Simulation summary

Crystal	Space group	Case	Theory	Remark	Result
LiInP	P-3m1	-	PET-OMat-S (machine-learned potential)	-	single-crystal elastic constant C44 27.38 GPa; Poisson's ratio (Voigt–Reuss–Hill average) 0.226; polycrystalline longitudinal elastic wave velocity vl 4.690 km/s; aggregate shear-wave velocity VS 2.789 km/s; Debye temperature (elastic) 331.4 K
non-crystalline AlN	-	hydrogen at the nitrogen position (H_N), mean over sites, Fermi level at the valence band's top, against H2 molecules and N2 molecules	r2SCAN meta-GGA	the same calculation in HSE06 failed its lab check in oxides; a learned potential made the glass	ΔHf of the defect, charge state +2 1.33 eV; ΔHf of the defect, charge state +1 2.74 eV; ΔHf of the defect, charge state 0 3.89 eV
ScHfCuZn	P4mm	-	r2SCAN meta-GGA	-	C11 142 GPa; C12 76.0 GPa; C13 92.9 GPa; C33 139 GPa; C44 59.4 GPa; C66 69.5 GPa
AgAlI4	I-4	-	r2SCAN+rVV10	-	average Bader volume per Ag atom 25.2 Å^3; average Bader volume per Al atom 6.8 Å^3; average Bader volume per I atom 49.6 Å^3
CaNb2F12	C2	electrons	HSE06 with spin–orbit coupling	The electrons are so heavy that they may hop rather than move in bands, which the calculation assumes	thermoelectric power at 900 K and a carrier density of 1e+18 cm⁻³ -887 uV/K; thermoelectric power at 900 K and a carrier density of 1e+19 cm⁻³ -689 uV/K; thermoelectric power at 900 K and a carrier density of 1e+20 cm⁻³ -490 uV/K; thermoelectric power at 900 K and a carrier density of 1e+21 cm⁻³ -292 uV/K
Cs2 Se2	Pbam, #55	-	r2SCAN+rVV10	-	volume per atom 37.0 Å³/atom
Cd1 Fe6 Si1	R-3m, #166	-	PET-OMat-S (machine-learned potential)	-	lowest zone-centre optic mode frequency (negative when imaginary) 106.0 cm⁻¹
Ag1 Cd1 Cu1 Se4 Si1	I-4, #82	-	r2SCAN meta-GGA	-	Vzz(Cd) 7.81 ×10²¹ V/m²; cadmium electric field gradient (EFG) asymmetry parameter 0.00; Vzz(Si) 0.00 ×10²¹ V/m²; Vzz(Se) 23.8 ×10²¹ V/m²; selenium electric field gradient (EFG) asymmetry parameter 0.40
ScPt2Sn2	P21/m	-	r2SCAN meta-GGA	-	enthalpy of formation -0.85 eV per atom
Cu2 La3 O8 Yb1	P4mm, #99	-	r2SCAN meta-GGA	-	me* (∥ ab) 0.52 m_0
Ac1 Ni1 O6 Tc1	P312, #149	-	r2SCAN+U	-	energy above hull (E_hull) 51 meV per atom; crystallographic density Dx 6.47 g/cm^3; DFT+SOC formation energy -2.113 eV per atom
R-3m RbHoO2(10-14) on P63/mmc MoSe2(0001), fit 2	-	-	r2SCAN+rVV10	-	interfacial work of separation 0.365 J m-2; shortest nearest-neighbour distance across the interface 3.34 angstrom; interface dipole Δ -0.785 eV
MgCu₂/ZnS (110)	-	-	r2SCAN meta-GGA	-	interfacial energy -0.34 J m-2
Al5 Cu1 V6	Immm, #71	-	r2SCAN with spin–orbit coupling	-	magnetic anisotropy constant K 0.17 MJ/m³; magnetic anisotropy energy (MAE) 0.030 meV per magnetic atom
CaMg6VO8	P4/mmm	-	r2SCAN+U	-	conduction-band density-of-states effective mass 0.37 m_0; effective conduction band density of states (300 K) 5.6e+18 cm^-3; energy separation to the next conduction band of the same spin 1.08 eV; hole mass 2.9 m_0; mdh* 4.4 m_0; hole effective density of states (Nv) at 300 K 2.3e+20 cm^-3
Ga3 Rh2 Ru1 Zr3	P-62m, #189	-	r2SCAN meta-GGA	-	density of states at the Fermi energy 0.54 per eV per atom